Simulation summary

[PBEsol] MnFe6Pd (#123) (remark: another spin order may be lower): magnetic moment = 17.08 μB per formula unit
[r2SCAN] scheelite-type CaSeO4: magnetic moment = 0.00 μB per formula unit
[r²SCAN+rVV10] Ge5Te6 (#164): magnetic moment = 0.00 μB per formula unit
[r2SCAN] Ba3SiO5 (#140): magnetic moment = 0.00 μB per formula unit